First-principles data

rhombohedral CdAl4As4Se (R3m), valence-band holes by r²SCAN with spin–orbit coupling => Seebeck coefficient at 600 K (doping 1e+18 per cm³) 579 μV/K, Seebeck coefficient at 600 K (doping 1e+19 per cm³) 384 μV/K, Seebeck coefficient at 600 K (doping 1e+20 per cm³) 210 μV/K, Seebeck coefficient at 600 K (doping 1e+21 per cm³) 97 μV/K
LaPd8Al4 (I4/mmm) by r²SCAN => plasma frequency 4.45 eV, rms Fermi velocity 5.27 ×10⁵ m/s, resistivity times mean free path 14.4 ×10⁻¹⁶ Ω m², lowest plasma frequency 4.39 eV, highest plasma frequency 4.48 eV, resistivity times mean free path along best axis 13.2 ×10⁻¹⁶ Ω m²
Cmcm SrSn(010) on Pm-3m CuAu3(110) by r²SCAN+rVV10 => work of separation 1.94 J/m², shortest distance across 2.64 Å, contact potential -3.01 eV
orthorhombic scandium sesquiselenide (Immm), evaluated at temperature T = 300 K by r²SCAN => lattice thermal conductivity (a) 9.5 W/(m K), lattice thermal conductivity (b) 7.8 W/(m K), lattice thermal conductivity (c) 4.8 W/(m K)
Zr2Pd3In (P-3m1) by r²SCAN => absorption of a small sphere in water (400 to 700 nm) 17 μm²/μm³, absorption of a small sphere in water (700 to 1350 nm) 7.2 μm²/μm³
monoclinic C6H8FeKN3O10 (P2/c) by r²SCAN+U+rVV10 => mean Bader basin volume (K) 18.7 Å³, mean Bader basin volume (Fe) 9.3 Å³, mean Bader basin volume (C) 5.8 Å³, mean Bader basin volume (O) 16.9 Å³, mean Bader basin volume (N) 14.2 Å³, mean Bader basin volume (H) 1.7 Å³
Li3MnO4 (Pmn21) by r²SCAN => volume 10.3 Å³/atom
cubic CuZn6AlSe8 (F-43m) by r²SCAN+rVV10 => magnetic moment 0.00 μB/atom
monoclinic SrAl2TeO6 (C2/c), evaluated at temperature T = 300 K by r²SCAN => cubic forces at classical thermal displacements percent of harmonic 15, four phonon percent of heat carrying phonons scattering 5, tunnelling percent of conductivity 7
monoclinic Tb2Cr2C3 (C2/m) by r²SCAN => elastic constant (C44) 53.5 GPa, elastic constant (C55) 88.8 GPa, elastic constant (C66) 95.5 GPa, elastic constant (C15) -32.3 GPa, elastic constant (C25) 12.0 GPa, elastic constant (C35) 29.0 GPa
orthorhombic FeTa4Te4 (Pbam) by r²SCAN+rVV10 => largest spin moment within a sphere 1.43 μB, best other order less best altermagnet -1.2 meV per magnetic atom
La5PtSe4 (I4/mmm) by r²SCAN+rVV10 => shear modulus 34.5 GPa, Young's modulus 89.7 GPa, Poisson ratio 0.30, density 7.14 g/cm³, hydrostatic bulk modulus 75.6 GPa, universal anisotropy index 1.8